First-principles data

MnB<sub>4</sub> (P2<sub>1</sub>/c) by revTPSS → net magnetic moment 0.00 μB/formula unit
Sn<sub>2</sub>PO<sub>4</sub>I (Ama2) by r2SCAN+rVV10 → total spin moment 0.00 μB per formula unit
AuPdZr (Cmcm) by r2SCAN meta-GGA → total magnetic moment per formula unit 0.00 μB
MoSnN (P321) by r2SCAN+rVV10 → net moment 0.00 μB/formula unit
WVS2Se2 (P3m1, #156) by PBEsol+SOC (remark: another spin order may be lower) → total spin moment per formula unit 0.77 μB
GdSrNa<sub>2</sub>F<sub>8</sub> (I-4m2) by r2SCAN meta-GGA → magnetic moment 6.0 μB per formula unit
Co3AlS4 (I-42m) by DFT (PBEsol) (remark: another spin order may be lower) → total magnetic moment 1.17 μB per formula unit
CrIr3Si4 (R3) by r2SCAN meta-GGA (remark: another spin order may be lower) → total magnetic moment 0.95 μB per formula unit